According to r2SCAN meta-GGA, Ag1 Bi1 Cl6 K2 (No. 225) has a volume of the conventional unit cell of 1224 Å³ and a number of formula units Z of 4.

At the PET-OMAD-S (machine-learned potential) level, C1 N3 Nb2 Ta2 (No. 35) shows a volume of the conventional unit cell (Z = 2) of 172.7 Å³.